Simulation summary

We ran PET-OMat-S (machine-learned potential) on Mn12Si5 (R32) and found that its unit-cell volume (hexagonal axes, 51 atoms) is 594.5 Å³.
When TiNb$_{3}$ intermetallic (Fm$\bar{3}$m) is calculated with DFT-r2SCAN, the unit-cell volume (Z = 4) is 283.4 Å³ and the volume per atom is 17.71 Å³.
We ran r²SCAN+rVV10 on SnClF (Pnma) and found that its unit-cell volume is 276.2 Å³ and its number of formula units Z is 4.
We ran HSE06+D3 on Ga$_{4}$TeSe$_{3}$ (Pm) and found that its unit-cell volume (8 atoms) is 212.7 Å³ and its volume per atom is 26.59 Å³.
We ran rVV10 on MnMgCl$_{2}$Br$_{2}$ (C2/m) and found that its unit-cell volume is 301.0 Å³, its number of formula units Z is 2 and its volume per atom is 25.08 Å³.
We ran DFT-r2SCAN on the cesium calcium cadmium selenide Cs$_{2}$CaCd$_{2}$Se$_{4}$ (C2/m) and found that its unit-cell volume is 584.3 Å³ and its number of atoms in the cell is 18.
We ran DFT-r2SCAN on the zirconium titanium silicide Zr$_{2}$Ti$_{3}$Si$_{4}$ (P2$_{1}$/c) and found that its unit-cell volume (18 atoms) is 292.0 Å³.
When Sc$_{2}$Pd$_{3}$Sn$_{2}$ intermetallic (R3m) is calculated with DFT-r2SCAN, the unit-cell volume (hexagonal axes) is 402.8 Å³ and the number of atoms in the cell is 21.
When SnSi$_{2}$Ge$_{3}$ (P3m1) is calculated with PET-OMAD-S (machine-learned potential), the unit-cell volume (6 atoms) is 141.3 Å³.
We ran DFT-r2SCAN on NaSrCaSi4O10F (P-1, #2) and found that its unit-cell volume (Z = 4) is 944.6 Å³.
When Al$_{6}$PAs$_{5}$ (R3) is calculated with PET-MAD-S 1.6 (machine-learned potential), the unit-cell volume (hexagonal axes, 36 atoms) is 811.5 Å³.
We ran DFT-r2SCAN on KNaH$_{4}$N$_{2}$ (Pm) and found that its unit-cell volume is 96.98 Å³ and its number of formula units Z is 1.
We ran DFT-r2SCAN on PtAl3InGa (I212121) and found that its unit-cell volume (Z = 4) is 454.9 Å³.
When the calcium yttrium sulfide CaY$_{2}$S$_{4}$ (Pnma) is calculated with DFT-r2SCAN, the unit-cell volume (Z = 4) is 663.9 Å³.
We ran DFT-HSE06 on RbTlGe2Cl6 (R3) and found that its unit-cell volume (hexagonal axes) is 1047 Å³, its number of atoms in the cell is 30 and its volume per atom is 34.91 Å³.
We ran DFT-PBEsol on AgZn2BO4 (I222) and found that its unit-cell volume (Z = 2) is 165.9 Å³.
When HfCrIr$_{6}$ intermetallic (P4/mmm) is calculated with MACE-MPA-0 (machine-learned potential), the unit-cell volume is 118.5 Å³ and the number of formula units Z is 1.
We ran PET-MAD-S 1.6 (machine-learned potential) on the sodium calcium indium fluoride NaCaInF$_{6}$ (P3) and found that its unit-cell volume (Z = 1) is 103.6 Å³.
We ran DFT-PBE on FeB-type MnB (Pnma) and found that its unit-cell volume is 66.64 Å³ and its number of atoms in the cell is 8.
We ran DFT-r2SCAN on Sc$_{2}$Ni intermetallic (Fd$\bar{3}$m) and found that its unit-cell volume (Z = 32) is 1756 Å³ and its volume per atom is 18.29 Å³.
When Cr$_{3}$W$_{6}$Mo$_{2}$ intermetallic (C2/m) is calculated with HISS, the unit-cell volume is 321.4 Å³ and the number of atoms in the cell is 22.
We ran PET-OMat-S (machine-learned potential) on HfCr$_{4}$In$_{3}$ intermetallic (P4/mmm) and found that its unit-cell volume is 141.4 Å³ and its number of atoms in the cell is 8.
When rocksalt CaO (Fm$\bar{3}$m) is calculated with SCAN, the unit-cell volume is 109.4 Å³, the number of formula units Z is 4 and the volume per atom is 13.67 Å³.
When LaGeBi2 (P4/mmm) is calculated with DFT-HSE06, the unit-cell volume is 111.7 Å³ and the number of atoms in the cell is 4.